Calculated properties

With r²SCAN+rVV10, we obtain for SrPt4Bi12 (Im-3) a volume of 29 Å³/atom.

With DFT (r2SCAN), we obtain for CuAuAl2 (Pmm2) a mean Bader basin volume (Cu) of 17.2 Å³, a mean Bader basin volume (Au) of 25.6 Å³ and a mean Bader basin volume (Al) of 8.4 Å³.

Calculations on Bi2SbS4Br (C2/m) with DFT (r2SCAN) yield a r2SCAN gap without the coupling of 0.36 eV.

With DFT (r2SCAN), we obtain for La3Al2 (Immm) a reflectance (450 nm) of 59 %, a reflectance (550 nm) of 62 %, a reflectance (633 nm) of 59 % and a reflectance (650 nm) of 58 %.

With DFT (r2SCAN), we obtain for Cu5V2O10 (P21/c) an electron mass (at 5° from a) of 4.5 m_e, an electron mass (along b) of 13 m_e and an electron mass (at 5° from the normal to the ab plane) of 20 m_e.

With SCAN, we obtain for Ba2Ga2O5 (Ima2) (lattice fixed to that of Ba2In2O5) (remark: doubtful) a hole mass (harmonic mean over directions) of 2.322 m_e.

Calculations on Ni3AsS (Pmc21) with DFT (r2SCAN) (remark: elastically unstable) yield a density of 6.83 g/cm³.

Calculations on CsK2MnS4 (I-42m) with WC (remark: doubtful: it includes the strain energy of another functional's geometry) yield an energy of formation of -0.9 eV/atom.

Calculations on NiIr3Si2 (P-4m2) with DFT (r2SCAN) yield an absorption of a small sphere in water (400 to 700 nm) of 24 μm²/μm³ and an absorption of a small sphere in water (700 to 1350 nm) of 3.2 μm²/μm³.

Calculations on AlSc4Zr (P4/mmm) with DFT (r2SCAN) yield a volume of 23 Å³/atom.

With DFT (r2SCAN), we obtain for a (100)-oriented SrTi(PO4)2 surface (C2/m) (top layer O, then O, from the bulk band edges) a surface ionization energy of 9.6 eV.

Calculations on La6MoO12 (R-3) (at 4 GPa) with DFT (r2SCAN) (remark: without LO-TO splitting) yield a top optical phonon of 741 cm-1.

Calculations on a free-standing 2D crystal of SnInBiTe4 (uniaxial strain ε_xx = +3%, x ∥ shortest lattice vector) with HSEsol (remark: doubtful) yield an electron affinity of 4.3 eV.

With vdW-DF, we obtain for Sn5C (P3m1) a volume of 32 Å³/atom.

With r²SCAN+rVV10, we obtain for the CaGe2O5(100) [P-1]/zirconium disulfide (0001) [P-3m1] interface a work of separation of 0.44 J/m², a shortest distance across of 2.14 Å and an interface dipole of -0.49 eV.

With PBEsol+DMFT, we obtain for TiZn2 (P-3m1) a largest lasting moment of a d shell in the paramagnet of 0.251 μB, a largest instantaneous moment of a d shell of 1.788 μB and a mass enhancement of the quasiparticles of 1.245.

Calculations on Cd2ZnS3 (Imm2) with r²SCAN shifted to the HSE06 gap yield a theoretical onset above band gap of 0.05 eV, an onset of direct absorption at 10 per μm of 3.63 eV, a direct absorption at 589 nm of 0.00 per μm and an efficiency of an ideal solar cell 0.5 μm thick by direct absorption of 13.7 %.

Calculations on a neutral native hydrogen interstitial (H_{i}) in Ca5Ge3H (I4/mcm) (calculated in a cell of 36 atoms) with DFT (r2SCAN) yield a largest shift of a host atom of 0.167 Å.

Calculations on MnRuSb2 (P-3m1) with r²SCAN+rVV10 yield an energy of formation of -0.2 eV/atom.

Calculations on AsOF (Cc) (+3% biaxial (100) strain at constant perpendicular cell length) with HSE06+BSE yield a binding energy of the lowest direct exciton of 1.335 eV, an energy of the lowest bright exciton of 4.321 eV and a refractive index at 589 nm with excitons of 1.873.

Calculations on Fe3Ni (P4/mmm) with DFT (r2SCAN) yield a resistivity times mean free path along worst axis of 10.8 ×10⁻¹⁶ Ω m² and a spin polarisation of current of 82 %.

Calculations on a (40-1)-oriented ordered GeSe1.5S0.5 surface (Cm) (top layer Se, then Se, from the bulk band edges) with r²SCAN+rVV10 yield a surface electron affinity of 4.6 eV.

Calculations on CdZn4Se4S (Imm2) with DFT (r2SCAN) yield a hole mass (along a) of 0.51 m_e, a hole mass (along c) of 0.72 m_e and a hole mass (along b) of 1.1 m_e.

With r²SCAN+rVV10, we obtain for the zirconium dodecaboride (100) [Fm-3m]/strontium oxide (100) [Fm-3m] interface a shortest distance across of 1.51 Å and an interface dipole of 3.92 eV.

Calculations on Ca3Ti2O7(100) [Cmc21] grown on AlGaAs2(001) [P-4m2] [zincblende (100)] with r²SCAN+rVV10 with HSE06 band edges yield a valence offset (film less substrate) of -2.95 eV.

Calculations on RhPtP (F-43m) with DFT (r2SCAN) yield a plasma frequency of 4.84 eV, a rms Fermi velocity of 4.04 ×10⁵ m/s and a resistivity times mean free path of 13.0 ×10⁻¹⁶ Ω m².

Calculations on BaPd2Zn5 (Immm) with DFT (r2SCAN) yield a field gradient Vzz (Ba) of 4.77 ×10²¹ V/m², a field gradient's asymmetry (Ba) of 0.72, a quadrupole coupling size (Ba) of 27.2 MHz, a highest NQR line (Ba) of 14.7 MHz, a field gradient Vzz (Pd) of 2.03 ×10²¹ V/m² and a field gradient's asymmetry (Pd) of 0.60.

Calculations on Ba20Ru11IrO48 (Pm) with DFT (r2SCAN) yield an energy of formation of -2.2 eV/atom.

With DFT (r2SCAN), we obtain for La4O4Se3 (Amm2) (at 300 K) a lattice thermal conductivity of 4.4 W/(m K), an isotopically pure lattice thermal conductivity of 4.5 W/(m K), a lattice thermal conductivity in 100 nm grains of 3.2 W/(m K), a lattice thermal diffusivity of 2.5 mm²/s, an isochoric heat capacity of 1.76 MJ/(m³ K) and a heat capacity weighted anharmonic linewidth percent of frequency of 1.8.

With DFT (r2SCAN), we obtain for the 189Os Mössbauer spectrum of LiPb2OsO6 (I4/m) an isomer shift against a source of ¹⁸⁹Ir (Os) of -1.65 mm/s.

With DFT (r2SCAN), we obtain for CsRbPdH4 (P-4n2) a static permittivity of 6.

With DFT (r2SCAN), we obtain for ordered Hf0.125Zr0.875 (Immm) a reflectance (450 nm) of 59 %, a reflectance (550 nm) of 59 %, a reflectance (633 nm) of 61 % and a reflectance (650 nm) of 61 %.